Simulation summary

Formula, Symmetry, Functional, Result
SbAsSe3, P21/m, r2SCAN+rVV10, Vzz(Sb) -19.1 ×10²¹ V/m²; EFG asymmetry (Sb) 0.05; Sb quadrupolar coupling constant CQ (absolute value) 250 MHz; highest-frequency Sb NQR line 75.0 MHz; Vzz(As) -8.51 ×10²¹ V/m²; EFG asymmetry (As) 0.34
BaRhPdSn2, No. 119, r²SCAN, Vzz(Ba) -7.96 ×10²¹ V/m²; EFG asymmetry (Ba) 0.00; Ba quadrupolar coupling constant CQ (absolute value) 45.4 MHz; highest-frequency Ba NQR line 22.7 MHz; Vzz(Rh) -1.02 ×10²¹ V/m²; EFG asymmetry (Rh) 0.00